{"formula": "Ti₄CuN₂ (titanium copper nitride)", "sg": "Cmcm, orthorhombic", "xc": "r²SCAN+rVV10", "volume of the conventional unit cell [Å³]": 333.8, "number of formula units Z": 4}
{"formula": "Zn₄S₂SeTe", "sg": "R3m, rhombohedral", "xc": "DFT-PBEsol", "volume of the conventional unit cell (hexagonal axes) [Å³]": 433.2, "number of atoms in the cell": 24}
{"formula": "Pd6TeSe3", "sg": "R3", "xc": "DFT-PBEsol", "volume of the conventional unit cell (hexagonal axes) [Å³]": 567.6, "number of formula units Z": 3, "volume per atom [Å³]": 18.92}
{"formula": "Rb₂HgGeSe₄", "sg": "I-42m, tetragonal", "xc": "DFT-r2SCAN", "volume of the conventional unit cell (16 atoms) [Å³]": 482.5, "volume per atom [Å³]": 30.16}
{"formula": "TaWN₂ (tantalum tungsten nitride)", "sg": "P-6m2, hexagonal", "xc": "DFT-PBE", "volume of the conventional unit cell (Z = 1) [Å³]": 42.59}
{"formula": "ZrWO5", "sg": "I4mm", "xc": "DFT-PBEsol", "volume of the conventional unit cell (14 atoms) [Å³]": 270.7}
{"formula": "MgAgF₄ (magnesium silver fluoride)", "sg": "I4/mcm, tetragonal", "xc": "r²SCAN+SOC", "volume of the conventional unit cell [Å³]": 278.4, "number of atoms in the cell": 24}
{"formula": "Ba₈Ta₁₆PoO₂₃(PO₄)₁₆", "sg": "C2, monoclinic", "xc": "DFT-r2SCAN", "volume of the conventional unit cell (Z = 2) [Å³]": 3625}